Calculated properties

When ordered Ba1.5Sr0.5Sn [Ibam] is calculated with r2SCAN meta-GGA, the average Ba Bader charge is 1.13 e, the average Sr Bader charge is 1.23 e and the average Sn Bader charge is -2.30 e.